First-principles data

Task: estimate the DFT-r2SCAN result for KNaSO₄ (P3m1).
Answer: cell volume V (14 atoms) 193.1 Å³

Task: estimate the rVV10 result for Sc₄Se₃SCl₄ (Fmm2).
Answer: cell volume V (48 atoms) 1179 Å³

Q: What does r2SCAN+rVV10 give for Zn₂OSe (I4̄2d)?
A: The cell volume V is 259.5 Å³ and the number of formula units Z is 4.

Task: estimate the revPBE result for Sr₂HfZrN₄ (C2/m).
Answer: cell volume V 238.0 Å³ and number of atoms in the cell 16

Task: estimate the DFT-r2SCAN result for AlZr3N2 (P63/mmc).
Answer: cell volume V 178.7 Å³ and number of atoms in the cell 12

Q: What does DFT (LDA) give for TiAg3 (Fm-3m)?
A: The cell volume V is 254.1 Å³ and the number of formula units Z is 4.

Q: What does DFT-PBEsol give for In₃PAs₂ (I4̄m2)?
A: The cell volume V (12 atoms) is 325.3 Å³.

Q: What does MACE-MPA-0 (machine-learned potential) give for Y₂Au₂Ga (Cmmm)?
A: The cell volume V is 227.5 Å³ and the number of formula units Z is 2.

Q: What does DFT-PBEsol give for GaAl2P2Sb (I-4m2)?
A: The cell volume V (Z = 2) is 276.5 Å³.

Q: What does r2SCAN+D3(BJ)-ATM give for ZnCdHfO₄ (Amm2)?
A: The cell volume V (14 atoms) is 179.0 Å³.

Q: What does PET-OMat-S (machine-learned potential) give for Zn₂VO₄ (C2/m)?
A: The cell volume V is 166.8 Å³ and the number of formula units Z is 2.

Task: estimate the optPBE-vdW result for Fr₅HBr₄ (I4/m).
Answer: cell volume V (20 atoms) 982.3 Å³ and volume per atom 49.12 Å³